- rhombohedral TiNb3CN3 (space group R3m): r²SCAN average volume per atom 11 A^3/atom
- orthorhombic GaVO4 (gallium vanadate) (space group Cmcm), +0.75% [100] uniaxial strain: HSE06 average volume per atom 12 A^3/atom